Formula; Symmetry; Method; K0 [GPa]
CuPt2Ba6; C2/m, No. 12; r²SCAN+rVV10; 13
AuPd5; C2/m, No. 12; DFT (r2SCAN); 178